crystal & space group & case & functional & mean IS (vs. metallic Ir) [mm/s] \\
\hline
Mg$_{2}$Ir$_{3}$PdSi$_{4}$ (magnesium iridium palladium silicide) & P$\bar{4}$m2 & 193Ir Mössbauer parameters & r2SCAN & 1.02 \\
CaYIr$_{6}$B$_{4}$ (calcium yttrium iridium boride) & Pmmm & 193Ir Mössbauer parameters & r2SCAN & -0.17 \\
Y$_{2}$Rh$_{3}$Ir$_{3}$B$_{4}$ (yttrium rhodium iridium boride) & P2/m & 193Ir Mössbauer parameters & r2SCAN & 0.23 \\
LaIr$_{3}$Si$_{2}$ (lanthanum iridium silicide) & Imma & 193Ir Mössbauer parameters & r2SCAN & -0.28 \\
V3RuIr6 & P21/m & 193Ir Mössbauer spectrum & r2SCAN & 0.91 \\
Ti$_{3}$Ir$_{5}$ intermetallic & Cmmm & 193Ir Mössbauer parameters & r2SCAN & 0.81 \\
NbWIr$_{6}$ intermetallic & P$\bar{6}$m2 & 193Ir Mössbauer parameters & r2SCAN & 0.49 \\
LaIr2SnSb & P4/nmm & 193Ir Mössbauer spectrum & r2SCAN & -0.60 \\
La$_{3}$Ir$_{2}$Zn intermetallic & Pnma & 193Ir Mössbauer parameters & r2SCAN & 2.30 \\
Sr$_{2}$Ir$_{4}$Ga$_{3}$Ge (strontium iridium gallium germanide) & P$\bar{4}$m2 & 193Ir Mössbauer parameters & r2SCAN & 0.43 \\